DFT results

Q: What does DFT (r2SCAN) give for CeRh4B4 [P42/nmc]?
A: The N(E<sub>F</sub>) is 0.61 per eV per atom.

Task: estimate the r²SCAN+rVV10 result for C<sub>12</sub>H<sub>12</sub>Cl<sub>4</sub>N<sub>2</sub>Pt [P-1, triclinic] (remark: doubtful).
Answer: directionally averaged hole effective mass (harmonic mean) 3.560 m_0

Task: estimate the r²SCAN+rVV10 result for La<sub>5</sub>TeS<sub>4</sub> [Immm, orthorhombic].
Answer: N(E<sub>F</sub>) 0.57 per eV per atom

Task: estimate the DFT (PBEsol) result for Sn<sub>2</sub>Ge<sub>4</sub>SiC [Fmm2, orthorhombic] (+2.4% [001] uniaxial strain, lateral dimensions fixed).
Answer: lowest zone-center optical phonon frequency (negative if imaginary) 73.01 cm⁻¹

Q: What does r²SCAN+rVV10 give for Cmcm ZrSi<sub>2</sub> (021) on a R-3m RbTbSe<sub>2</sub> (10-14) substrate (remark: this method failed a lab check: work of separation)?
A: The ideal work of separation is 0.51 J m-2.

Q: What does DFT (r2SCAN) give for HfNbC2 [P4/mmm]?
A: The V<sub>zz</sub> at the Hf nucleus is 1.95 ×10²¹ V/m², the electric field gradient asymmetry η at the hafnium nucleus is 0.00, the magnitude of e²qQ/h at the Hf site is 159 MHz, the highest zero-field quadrupole resonance frequency of the Hf nuclei is 34.0 MHz, the V<sub>zz</sub> at the Nb nucleus is -3.13 ×10²¹ V/m² and the electric field gradient asymmetry η at the niobium nucleus is 0.00.

Task: estimate the r²SCAN+rVV10 result for Fd-3m TiW (100) [bcc (100)] on a Fm-3m MgO (100) substrate.
Answer: closest atomic contact across the interface 2.10 Å and interface dipole 2.36 eV

Task: estimate the DFT (r2SCAN) result for intermetallic Sr<sub>3</sub>Pd<sub>2</sub>Au<sub>3</sub> [Cmcm, orthorhombic].
Answer: bandgap calculated with spin–orbit coupling (SOC) 0.00 eV

Task: estimate the DFT (PBEsol) result for the sodium lithium vanadium sulfide NaLiV<sub>2</sub>S<sub>4</sub> [P-3m1, trigonal] (same cell size and shape as NaLiTa<sub>2</sub>S<sub>4</sub>) (remark: without LO-TO splitting).
Answer: highest phonon wavenumber at q = 0 (without LO–TO splitting) 427 cm⁻¹

Q: What does DFT (PBEsol) give for Sr<sub>3</sub>Ca<sub>3</sub>CoCu<sub>2</sub>Al<sub>3</sub> [Cm, monoclinic]?
A: The cell volume per atom is 29.7 A^3/atom.

Task: estimate the DFT (r2SCAN) result for Nb<sub>3</sub>O<sub>7</sub>F [Cm, monoclinic] (temperature: 600 K).
Answer: a-axis phonon thermal conductivity κ<sub>ph</sub> 3.7 W m⁻¹ K⁻¹, κ<sub>lat</sub> (b axis) 4.0 W m⁻¹ K⁻¹ and lattice thermal conductivity along [001] 4.7 W m⁻¹ K⁻¹

Task: estimate the r²SCAN+rVV10 result for the yttrium indium zirconium telluride Y<sub>3</sub>In<sub>3</sub>ZrTe<sub>8</sub> [R-3m, rhombohedral] (remark: may be too low, without LO-TO splitting).
Answer: phonon cutoff frequency 201 cm⁻¹

Q: What does DFT (r2SCAN) give for intermetallic YAu<sub>2</sub>Ga<sub>4</sub> [Pnma, orthorhombic]?
A: The N(E<sub>F</sub>) is 0.25 per eV per atom.

Task: estimate the PBE0 result for YbTe [Fm-3m].
Answer: effective isotropic shear modulus μ 26.7 GPa, E (polycrystalline average) 65.0 GPa, polycrystalline Poisson's ratio ν 0.219, C<sub>11</sub> 93.1 GPa, C<sub>12</sub> 11.2 GPa and C<sub>13</sub> 11.2 GPa

Task: estimate the r²SCAN+rVV10 result for RaAg2GeSe4 [I222].
Answer: energy offset between the first and second valence bands 1.50 eV

Q: What does r²SCAN+DMFT at 600 K with a fixed double counting, paramagnetic give for Hf<sub>2</sub>Zr<sub>2</sub>Mn<sub>6</sub>InGa [R-3m, rhombohedral]?
A: The charge gap of the paramagnetic DMFT solution is 0.0 eV, the equal-time local moment from DMFT is 2.56 μ_B and the long-lived local magnetic moment (DMFT) is 1.54 μ_B.